## Al3GaO6 (space group #8)
AM05 results
conventional cell volume: 196.9 Å³
number of atoms in the cell: 20